At the hybrid DFT (HSE06) level, LaAuIn₅ (space group P4/mmm, No. 123) shows a unit-cell volume of 179.3 Å³ and a number of formula units Z of 1.
According to rev-vdW-DF2, Zr₂Pt₃S₃Se₇ (space group P3m1, No. 156) has a unit-cell volume (15 atoms) of 324.8 Å³ and a volume per atom of 21.65 Å³.
At the DFT (r2SCAN) level, Sr₃Pd₃Ga₂Sn (space group Ima2, No. 46) shows a unit cell volume (36 atoms) of 827.9 Å³ and a volume per atom of 23.00 Å³.
At the r²SCAN+rVV10 level, HfTaNbRu₃ (space group P4mm, No. 99) shows a volume of the conventional unit cell (Z = 1) of 95.93 Å³.
According to PET-MAD-S 1.6 (machine-learned potential), B1 lithium bromide has a unit cell volume of 163.6 Å³ and a number of formula units Z of 4.
At the r²SCAN+D3(BJ) level, ordered Sr₀.₅Ca₀.₅S (space group P4/mmm, No. 123) shows a unit-cell volume of 100.4 Å³ and a number of atoms in the cell of 4.
According to DFT (r2SCAN), beta-NaFeO2-type magnesium tin nitride has a unit cell volume of 222.7 Å³, a number of atoms in the cell of 16 and a volume per atom of 13.92 Å³.
According to rigid-ion Morse (force field), Ca2ZrTiO6 (space group P4/mmm) has a unit cell volume of 128.4 Å³ and a number of formula units Z of 1.
At the DFT (LDA) level, HfTi₂MoN₄ (space group P3m1, No. 156) shows a unit cell volume of 77.94 Å³, a number of atoms in the cell of 8 and a volume per atom of 9.743 Å³.
At the DFT (PBE) level, SnPb₃TeSe₃ (space group Cm, No. 8) shows a cell volume of 503.7 Å³, a number of atoms in the cell of 16 and a volume per atom of 31.48 Å³.
At the HSE06+D3 level, Hf₃PtSe₈ (space group P1, No. 1) shows a unit cell volume (Z = 2) of 591.8 Å³ and a volume per atom of 24.66 Å³.
According to r²SCAN+rVV10, NdBrF2 (space group P21/m) has a unit cell volume of 148.0 Å³, a number of atoms in the cell of 8 and a volume per atom of 18.50 Å³.
According to DFT (r2SCAN), RbBaYWO₆ (space group F-43m, No. 216) has a cell volume V of 587.6 Å³ and a number of atoms in the cell of 40.
At the PET-MAD-S 1.6 (machine-learned potential) level, Ba6SeTe3S2 (space group C2) shows a unit cell volume (24 atoms) of 928.0 Å³ and a volume per atom of 38.67 Å³.
At the r²SCAN+SOC level, CdPbC₄N₄S₄ (space group C2, No. 5) (remark: doubtful: it relaxed to a cell whose proportions differ from the given one's by over 8%) shows a unit cell volume (28 atoms) of 566.8 Å³.
According to DFT (r2SCAN), copper silver selenide (space group Cmcm, No. 63) has a unit cell volume (Z = 4) of 240.5 Å³.
According to DFT (r2SCAN), TaNiAl (space group Cmcm, No. 63) has a conventional cell volume (Z = 8) of 332.2 Å³.
At the r²SCAN+rVV10 level, HNiTe₂ (space group Pmn2₁, No. 31) (remark: doubtful: two programs disagree under rev-vdW-DF2) shows a volume of the unit cell (8 atoms) of 166.3 Å³.
At the DFT (PBEsol) level, Mg₂HgSe₂Te (space group Cm, No. 8) shows a volume of the conventional unit cell (Z = 2) of 349.8 Å³.
At the DFT (LDA) level, KVBr4Cl2 (space group I-4m2) shows a cell volume of 434.8 Å³ and a number of atoms in the cell of 16.
At the DFT (LDA) level, cerium dialuminide (space group Fd-3m, No. 227) shows a volume of the conventional unit cell of 474.5 Å³ and a number of formula units Z of 8.
According to DFT (PBEsol), Co₃Pt₂Mn (space group P4/mmm, No. 123) has a cell volume V of 72.80 Å³, a number of formula units Z of 1 and a volume per atom of 12.13 Å³.
At the DFT (r2SCAN) level, ScHfRh₂ (space group Fm-3m, No. 225) shows a cell volume of 270.4 Å³ and a number of formula units Z of 4.
At the HSEsol+SOC level, Cr₄Ga (space group I4/m, No. 87) shows a unit cell volume (10 atoms) of 113.6 Å³.
According to SCAN, double perovskite LiBa₂ReO₆ (space group Fm-3m, No. 225) has a unit cell volume of 533.8 Å³, a number of formula units Z of 4 and a volume per atom of 13.34 Å³.
At the DFT (PBE) level, WAl₃ (space group I4/mmm, No. 139) shows a conventional cell volume (Z = 2) of 121.6 Å³.
At the DFT (r2SCAN) level, gallium nitride (space group Pm-3n, No. 223) shows a unit-cell volume (Z = 6) of 167.2 Å³.
According to DFT (r2SCAN), BaSr₂V₂O₈ (space group R3m, No. 160) has a unit cell volume (hexagonal axes) of 576.5 Å³ and a number of atoms in the cell of 39.
At the DFT (r2SCAN) level, La₂Pd₂Ge (space group C2/c, No. 15) shows a unit cell volume (Z = 4) of 452.6 Å³.
At the DFT (r2SCAN) level, La₃AlO (space group Pm-3m, No. 221) shows a unit cell volume (5 atoms) of 127.9 Å³ and a volume per atom of 25.58 Å³.
At the DFT (r2SCAN) level, hafnium(IV) nitride (space group C2/m, No. 12) shows a cell volume V (Z = 2) of 182.1 Å³.
According to vdW-DF-cx, LiPtH (space group P4/mmm, No. 123) has a unit cell volume (Z = 1) of 28.92 Å³.